First-principles data

At the DFT-r2SCAN level, KBaTaO4 (I4mm) shows a theoretical smallest valence-to-conduction band separation at the same k-point of 2.85 eV.

At the DFT-HSE06 level, BaGa$_2$Po$_4$ (No. 97) shows a theoretical smallest valence-to-conduction band separation at the same k-point of 1.03 eV.

At the DFT-HSE06 level, NaAgP$_2$S$_6$ (No. 1) shows a theoretical smallest valence-to-conduction band separation at the same k-point of 3.39 eV, a mass per unit volume of 2.69 g cm⁻³ and an energy above the convex hull of competing phases of 20 meV/atom.

According to DFT-HSE06, SbI$_3$Cl$_8$ (No. 2) has a theoretical smallest valence-to-conduction band separation at the same k-point of 2.27 eV.

At the DFT-HSE06 level, Cu$_2$P$_2$SeS (No. 9) shows a theoretical smallest valence-to-conduction band separation at the same k-point of 1.74 eV.

According to r2SCAN+rVV10, RbIO$_2$F$_2$ (rubidium difluoroiodate) (No. 4) has a theoretical smallest valence-to-conduction band separation at the same k-point of 4.01 eV.

At the DFT-HSE06 level, HfTeS (P3m1) shows a theoretical smallest valence-to-conduction band separation at the same k-point of 1.24 eV.

According to DFT-r2SCAN, LaThN$_2$I (No. 63) has a theoretical smallest valence-to-conduction band separation at the same k-point of 2.39 eV.

According to r2SCANh, NaCuSe (No. 129) has a theoretical smallest valence-to-conduction band separation at the same k-point of 1.23 eV, a mass per unit volume of 4.90 g cm⁻³ and an energy above the convex hull of competing phases of 12 meV/atom.

At the DFT-HSE06 level, TlAgF$_2$ (No. 123) shows a theoretical smallest valence-to-conduction band separation at the same k-point of 3.29 eV.

According to DFT-r2SCAN, Ca$_2$EuSbO$_6$ (No. 146) has a theoretical smallest valence-to-conduction band separation at the same k-point of 0.72 eV.

At the DFT-HSE06 level, Cs$_2$W$_3$O$_9$(TeO$_3$) (No. 173) shows a theoretical smallest valence-to-conduction band separation at the same k-point of 4.09 eV and a theoretical E$_g$^SOC of 3.86 eV.

According to DFT-HSE06, Na$_2$ZnO$_2$ (No. 14) has a theoretical smallest valence-to-conduction band separation at the same k-point of 2.88 eV.

According to DFT-HSE06, Li2CeN2 (P-3m1) has a theoretical smallest valence-to-conduction band separation at the same k-point of 2.80 eV.

According to r2SCAN+rVV10, Ba$_2$PBr (No. 166) has a theoretical smallest valence-to-conduction band separation at the same k-point of 1.39 eV.

According to DFT-HSE06, Rb2TlPb3F9 (P3c1) has a theoretical smallest valence-to-conduction band separation at the same k-point of 5.46 eV and a theoretical E$_g$^SOC of 4.66 eV.